DFT results

Q: What does MGGAC give for Mn2Pd4SiGe in Amm2, orthorhombic (1 + 1 superlattice)?
A: The net magnetic moment is 1.09 μB/atom.

Q: What does r2SCAN+rVV10 give for caesium antimony iodide in P-3m1, trigonal?
A: The electron density of states mass is 0.33 m_e, the effective density of conduction states at 300 K is 4.7e+18 per cm³, the distance to the next conduction band is 0.67 eV, the hole mass is 0.84 m_e, the hole density of states mass is 2.5 m_e and the effective density of valence states at 300 K is 9.7e+19 per cm³.

Q: What does r2SCAN+rVV10 give for Li substituting for Ag (site 13 of 17) in Ag17Cu3 in P1 (1 in 34)?
A: The substitution energy is -0.40 eV.

Task: estimate the r2SCAN meta-GGA result for the O 1s photoelectron line of Hf6CO in P-31c, trigonal (reference: IrO2, in space group 136).
Answer: binding energy from the Fermi level 531.78 eV, binding energy shift 1.78 eV, initial state part of the shift 1.20 eV and screening part of the shift 0.58 eV

In the lab, SnWO4 (Pnna) shows a band gap of 1.7 eV (α, orthorhombic). In the lab, SnWO4 (β, cubic, P213) shows a band gap of 2.6 eV.
Q: What does r2SCANh give for SnWO4 in Pnna?
A: The theoretical least direct gap is 2.21 eV, the theoretical band gap with spin-orbit coupling is 2.10 eV, the density is 7.40 g/cm³ and the energy above competing phases is 7 meV/atom.

Q: What does r2SCAN meta-GGA give for CaFe2O4-type strontium indium oxide?
A: The thermal pressure at 300 K (a) is 4.1 MPa/K, the thermal pressure at 300 K (b) is 4.0 MPa/K and the thermal pressure at 300 K (c) is 3.8 MPa/K.

Q: What does r2SCAN+rVV10 give for K3In2I5 in C2/m, monoclinic?
A: The energy above hull is 31 meV/atom, the cohesive energy is 2.73 eV/atom, the density is 3.85 g/cm³ and the formation energy with spin-orbit coupling is -1.178 eV/atom.

Task: estimate the r2SCAN with HSE06 band edges result for N on O's site in LaY3O6 in C2 (site 4c at 0.16 0.41 0.02) (remark: further charges may be stable).
Answer: zero phonon line (electron capture at charge 0) 2.89 eV

Q: What does r2SCAN meta-GGA give for NaHg2O2Cl in P6222?
A: The mean electron effective mass is 0.60 m_e.

Task: estimate the DFT-LDA result for TiVGe2 in Pmm2 (+3% biaxial strain in the (100) plane).
Answer: volume 14.9 Å³/atom

Task: estimate the r2SCAN+U result for CsBa2Fe2F11 in I4/mmm, tetragonal.
Answer: mean Bader basin volume (Cs) 36.9 Å³, mean Bader basin volume (Ba) 22.9 Å³, mean Bader basin volume (Fe) 7.2 Å³ and mean Bader basin volume (F) 15.2 Å³

Q: What does r2SCAN meta-GGA give for Ta3Ga2 in P4/mbm, tetragonal?
A: The states at the Fermi level is 0.29 per eV per atom.